WFePt2 (space group P4/mmm, tetragonal) was studied in LDA, where its volume of the unit cell (4 atoms) equals 55.73 Å³. Within MACE-MPA-0 (machine-learned potential), GeSiO4 (space group F-43m, cubic) is found to have a unit cell volume (24 atoms) of 460.4 Å³. CsDySe2 (space group P63/mmc, hexagonal) was studied in r²SCAN+rVV10, where its conventional cell volume (8 atoms) equals 254.5 Å³. Ac4Te5S (space group P21/m, monoclinic) was studied in r²SCAN+rVV10, where its conventional cell volume equals 714.2 Å³ and its number of atoms in the cell equals 20. Within r²SCAN+rVV10, Ni2InSb3 (space group Imm2, orthorhombic) is found to have a volume of the unit cell of 3518 Å³ and a number of atoms in the cell of 156. Within WC, SiSn (space group P-6m2, hexagonal) is found to have a volume of the unit cell of 107.3 Å³ and a number of formula units Z of 2. Within PBEsol, Cu2NiCo (space group P4/mmm, tetragonal) is found to have a conventional cell volume (4 atoms) of 43.52 Å³ and a volume per atom of 10.88 Å³. Within PET-MAD-S 1.6 (machine-learned potential), gallite (copper thiogallate) is found to have a cell volume of 298.3 Å³, a number of formula units Z of 4 and a volume per atom of 18.64 Å³. RhVO4 (rhodium orthovanadate) (space group I41md, tetragonal) was studied in r2SCAN, where its volume of the conventional unit cell (Z = 4) equals 242.9 Å³. Within PBEsol, Ti4CrCu3 (space group P4/mmm, tetragonal) is found to have a volume of the unit cell of 111.1 Å³, a number of atoms in the cell of 8 and a volume per atom of 13.89 Å³. Within r2SCAN, Sn3Si3N8 (space group Cc) is found to have a cell volume (56 atoms) of 747.5 Å³ and a volume per atom of 13.35 Å³. Within PET-MAD-S 1.6 (machine-learned potential), InCuSe2 (space group R-3m, rhombohedral) is found to have a unit cell volume (hexagonal axes, Z = 3) of 315.8 Å³. NiAl2 (space group P-3m1) was studied in rVV10, where its unit cell volume (Z = 1) equals 41.58 Å³. MnCoAs4 (space group P2/m, monoclinic) was studied in MACE-MPA-0 (machine-learned potential), where its unit cell volume equals 94.86 Å³ and its number of atoms in the cell equals 6. Within HSE06, WAlO4 (space group P21/c, monoclinic) is found to have a volume of the conventional unit cell of 120.9 Å³ and a number of formula units Z of 2. Within rVV10, V2SnPt2Te10 (space group Cm) is found to have a unit cell volume (Z = 2) of 848.5 Å³. Within r²SCAN+rVV10, W2OF8 (space group C2/m, monoclinic) is found to have a unit cell volume of 333.1 Å³, a number of atoms in the cell of 22 and a volume per atom of 15.14 Å³. AgCoS2 (space group P63/mmc, hexagonal) was studied in MACE-MPA-0 (machine-learned potential), where its unit cell volume (Z = 2) equals 139.5 Å³ and its volume per atom equals 17.43 Å³. B2 NiGa (space group Pm-3m) was studied in PET-OMat-S (machine-learned potential), where its volume of the conventional unit cell (Z = 1) equals 24.71 Å³ and its volume per atom equals 12.35 Å³. NaGeTaO5 (space group C2/c, monoclinic) was studied in r2SCAN, where its conventional cell volume equals 410.6 Å³, its number of formula units Z equals 4 and its volume per atom equals 12.83 Å³. Within vdW-DF2, K2Ce(PO4)2 (space group I41/amd, tetragonal) is found to have a unit cell volume (Z = 4) of 883.0 Å³. Within PBEsol, SrCdH2O2F2 (space group Pm, monoclinic) is found to have a unit cell volume of 102.0 Å³ and a number of formula units Z of 1. Within PET-OMat-S (machine-learned potential), CoMnSb (space group I-4m2, tetragonal) (remark: not the ground state) is found to have a cell volume V of 98.30 Å³ and a number of atoms in the cell of 6. ZnSe (zinc monoselenide) (space group P63/mmc, hexagonal) was studied in rev-vdW-DF2, where its volume of the unit cell equals 78.18 Å³ and its number of atoms in the cell equals 4. Within OFR2, GaSiP (space group R3m) is found to have a unit cell volume (hexagonal axes) of 359.9 Å³ and a number of formula units Z of 6. Rb3La2AcTe6 (space group C2/m, monoclinic) was studied in r²SCAN+rVV10, where its unit cell volume equals 990.7 Å³ and its number of atoms in the cell equals 24. HfTaGe (space group I4/mmm, tetragonal) was studied in GAM, where its unit-cell volume (12 atoms) equals 218.3 Å³. CdSnSiO5 (space group C2/c) was studied in HSE06, where its cell volume equals 394.9 Å³, its number of formula units Z equals 4 and its volume per atom equals 12.34 Å³. Within r²SCAN+rVV10, α-calcium pentafluoroaluminate is found to have a unit cell volume of 361.5 Å³ and a number of formula units Z of 4. ErAu (space group Pm-3m) was studied in vdW-DF-cx, where its cell volume (2 atoms) equals 43.38 Å³. Within PBEsol, Ba4Au2O (space group P21/m, monoclinic) is found to have a cell volume V of 491.7 Å³, a number of atoms in the cell of 14 and a volume per atom of 35.12 Å³. Within PBEsol, Rb3K3Cd6AsP5 (space group P31m, trigonal) is found to have a cell volume V (18 atoms) of 513.9 Å³ and a volume per atom of 28.55 Å³.